DFT results

r2SCAN+rVV10 with HSE06 band edges run on Bi2S3(100) (Pnma)/CuInSe2(110) (I-42d) finished: valence offset (film less substrate) = -1.30 eV, conduction offset (film less substrate) = -0.415 eV